Fe4Ni2AlGa in No. 115, superlattice, 1/1 stacking
functional: PBEsol
density of electronic states g(E) within roughly 0.4 eV on either side of the Fermi level: 0.701 states/eV per atom
spin polarization P close to the Fermi level: -27.44 %
maximum local spin moment: 2.589 μ_B
magnetocrystalline anisotropy per atom (positive favours an easy axis over an easy plane): 0.000 meV atom⁻¹
MAE density (easy axis if positive): 0.003 MJ/m³
orbital moment of the most magnetic element: 0.041 μ_B

thallous iodate in No. 160, negative charge carriers (e⁻)
functional: HSE06 with spin–orbit coupling
highest power factor normalised by the relaxation time at 300 K: 2.7 ×10¹⁰ W/(m K² s)
highest power factor normalised by the relaxation time at 600 K: 9.9 ×10¹⁰ W/(m K² s)
highest power factor normalised by the relaxation time at 900 K: 22 ×10¹⁰ W/(m K² s)